Simulation summary

Calculations on Pd on Ge's site in zinc-blende GeSi [F-43m] with r²SCAN with HSE06 band edges (remark: further charges may be stable) yield an E_ZPL (hole capture, initial charge -1) of 0.77 eV, a reorganisation energy λ for hole capture by a centre of charge -1 of 0.14 eV, an average vibrational quantum for hole capture by a center of charge -1 of 33 meV, a HR factor S, lower limit (h⁺ capture, charge state -1) of 4.3 and a peak emission energy Eem for hole capture at charge -1 (if radiative) of 0.63 eV. With r²SCAN with HSE06 band edges, we obtain for O vacancy in Bi5O7(NO3) [P21/c] (site 4e at 0.48 0.74 0.72) (remark: further charges may be stable) an E_ZPL (hole capture, initial charge 0) of 2.46 eV, a reorganisation energy λ for hole capture by a centre of charge 0 of 1.19 eV, an average vibrational quantum for hole capture by a center of charge 0 of 36 meV, a classical barrier ΔEb for non-radiative hole capture in the 0 charge state of 0.34 eV, a peak emission energy Eem for hole capture at charge 0 (if radiative) of 1.27 eV and a PL band width W(300 K) for hole capture by the 0 state of 0.63 eV.